Computed values

* Ba4Mg3Au in P4/mmm: r²SCAN unit cell volume (8 atoms) 311.1 Å³
* ZrGeTe₄ in Cmc2₁: GGA-PBE conventional cell volume 769.9 Å³, number of atoms in the cell 24, volume per atom 32.08 Å³